* monoclinic Ba$_2$SrTaO$_6$ (barium strontium tantalum oxide) (C2/m): HSE06 hybrid DFT sizes of the largest moments within atomic spheres (O) 0.27 μB
* Cs2SrMnCl6 (Fm-3m): HSE06 hybrid DFT sizes of the largest moments within atomic spheres (Mn) 4.49 μB